Simulation summary

Crystal	Symmetry	Method	Result
Mg2ZrIn	C2/m	r2SCAN meta-GGA	unit cell volume (8 atoms) 171.3 Å³; volume per atom 21.41 Å³
BAl3Sb4	P-4m2	DFT-LDA	unit cell volume (8 atoms) 203.5 Å³
Hf6Zn4InPb	I4/mmm	DFT (PBEsol)	unit cell volume (24 atoms) 450.6 Å³; volume per atom 18.78 Å³
Ba3YSb2O9	Immm	r2SCAN meta-GGA	unit cell volume (60 atoms) 905.4 Å³
Cs2AgYF6	I4/mmm	PET-OMAD-S (machine-learned potential)	unit cell volume 384.9 Å³; number of formula units Z 2; volume per atom 19.24 Å³
Sn5Si4C3	Pm	PET-OMat-S (machine-learned potential)	unit cell volume (12 atoms) 247.6 Å³
Hf2TiSiO8	I-4m2	PET-OMat-S (machine-learned potential)	unit cell volume 279.8 Å³; number of formula units Z 2
BaCuP	I41md	DFT (PBEsol)	unit cell volume 265.9 Å³; number of formula units Z 4
In2GeTe	I-42d	HSEsol	unit cell volume (16 atoms) 506.1 Å³; volume per atom 31.63 Å³
CaZnOS	P63mc	PBE+D3	unit cell volume (8 atoms) 136.7 Å³
Re2STe3	P-3m1	r2SCAN+rVV10	unit cell volume 286.1 Å³; number of atoms in the cell 12
tetragonal Cr2B	-	SevenNet-0 (machine-learned potential)	unit cell volume (Z = 4) 112.7 Å³; volume per atom 9.390 Å³
TlTe	I4/mcm	BLYP	unit cell volume 643.7 Å³; number of formula units Z 8
zincblende InBi	-	DFT (PBEsol)	unit cell volume 303.8 Å³; number of atoms in the cell 8
Bi2Te3	R-3m	PBE+D3(BJ)	unit cell volume (hexagonal axes, 15 atoms) 504.4 Å³; volume per atom 33.63 Å³
PdSnTeSe3	P21	PET-MAD-S 1.6 (machine-learned potential)	unit cell volume 328.3 Å³; number of formula units Z 2; volume per atom 27.36 Å³